{"formula": "MgAgGe₂O₆", "sg": "C2/c", "xc": "DFT-r2SCAN", "remark": "elastically unstable", "C44 [GPa]": 52.0, "C55 [GPa]": 56.5, "C66 [GPa]": -21.3, "C15 [GPa]": 31.1, "C25 [GPa]": 26.6, "C35 [GPa]": 26.4}
{"formula": "gallium nitride covered by a-Ca₂Sc₂O₅", "xc": "r²SCAN with hybrid band edges", "remark": "a learned potential made the glass", "valence-band offset ΔEv (barrier for holes from GaN into Ca₂Sc₂O₅) [eV]": 1.00}
{"formula": "calcium tantalum oxynitride (CaTaO₂N)", "sg": "Pmc2₁", "case": "p-type carriers", "xc": "HSE06 with spin–orbit coupling", "Seebeck coefficient α for a doping density of 1e+18/cm³ at 600 K [μV/K]": 708, "Seebeck coefficient α for a doping density of 1e+19/cm³ at 600 K [μV/K]": 509, "Seebeck coefficient α for a doping density of 1e+20/cm³ at 600 K [μV/K]": 310, "Seebeck coefficient α for a doping density of 1e+21/cm³ at 600 K [μV/K]": 109}
{"formula": "LaInTeO6", "sg": "P-31c", "case": "(0001) surface, ending in half a plane of La over 3 O, from the bulk band edges", "xc": "DFT-HSE06", "E_vac − E_VBM [eV]": 6.07}
{"formula": "ZnCa₂As₂", "sg": "Cmc2₁", "xc": "DFT-r2SCAN", "constant-volume specific heat (Cv, 298 K) [kJ/(kg K)]": 0.401}
{"formula": "AgCuY₂", "sg": "P4/mmm", "xc": "DFT-r2SCAN", "spectral width of the indefinite-permittivity range [eV]": 0.00, "average interband contribution to Im(ε) in the 800–2500 nm range": 32}
{"formula": "columbite-type zinc metavanadate", "case": "p-type carriers", "xc": "HSE06 with spin–orbit coupling", "Seebeck coefficient α for a doping density of 1e+18/cm³ at 600 K [μV/K]": 816, "Seebeck coefficient α for a doping density of 1e+19/cm³ at 600 K [μV/K]": 618, "Seebeck coefficient α for a doping density of 1e+20/cm³ at 600 K [μV/K]": 420, "Seebeck coefficient α for a doping density of 1e+21/cm³ at 600 K [μV/K]": 227}
{"formula": "InBaF₅", "sg": "P2₁2₁2₁", "xc": "DFT-r2SCAN", "electron DOS effective mass [m₀]": 0.59, "electron effective density of states (Nc) at 300 K [cm^-3]": 1.1e+19, "CB1–CB2 separation [eV]": 0.21, "hole effective mass mh* [m₀]": 15, "DOS effective mass m*_DOS (holes) [m₀]": 18, "valence band effective density of states Nv at 300 K [cm^-3]": 2e+21}
{"formula": "Pt₂Zr₂Hf", "sg": "P4/mbm", "xc": "DFT-r2SCAN", "EFG asymmetry parameter η at the Hf site": 0.00, "zirconium electric field gradient (Vzz) [×10²¹ V/m²]": 5.21, "EFG asymmetry parameter η at the Zr site": 0.83}
{"formula": "AlGa₃Ag₄", "sg": "C2/m", "xc": "DFT-r2SCAN", "interband imaginary permittivity ε″ at 3 eV": 7.3, "interband imaginary permittivity ε″ at 5 eV": 3.4}
{"formula": "SnVY", "sg": "P4/nmm", "xc": "r²SCAN with spin–orbit coupling", "V orbital moment for magnetization along the c axis [Bohr magnetons]": -0.040, "mL(V) with spins along the a direction [Bohr magnetons]": -0.040}
{"formula": "Heusler MnRu₂Si(111) surface", "sg": "Fm-3m", "case": "outermost layer Si, subsurface Ru and, on the other side, outermost layer Ru, subsurface Mn", "xc": "DFT-r2SCAN", "mean surface energy γ [J/m²]": 3.02, "mean tensile surface stress averaged over in-plane directions [N/m]": 0.8}
{"formula": "potassium lutetium double phosphate (K₃Lu(PO₄)₂)", "sg": "P-3", "xc": "DFT-r2SCAN", "conduction-band effective mass parallel to the ab plane [m₀]": 0.49, "electron effective mass along c [m₀]": 0.51}
{"formula": "Ir₄MnCa₂Ge₃", "sg": "P-4m2", "xc": "DFT-r2SCAN", "shear modulus [GPa]": 50.8, "E-modulus [GPa]": 136, "negative ratio of transverse to axial strain": 0.34, "density ρ [g/cm3]": 10.4, "bulk modulus B [GPa]": 145, "universal elastic anisotropy (AU)": 0.15}
{"formula": "VCaKO₄", "sg": "Cmcm", "xc": "DFT-r2SCAN", "F_vib(50 K) [meV atom⁻¹]": 64, "F_vib(100 K) [meV atom⁻¹]": 62, "F_vib(200 K) [meV atom⁻¹]": 51, "F_vib(298 K) [meV atom⁻¹]": 32, "F_vib(600 K) [meV atom⁻¹]": -64, "F_vib(1000 K) [meV atom⁻¹]": -246}
{"formula": "MgSr₃GeP₄", "sg": "Pnma", "xc": "DFT-r2SCAN", "atomic volume [Å3/atom]": 25.2}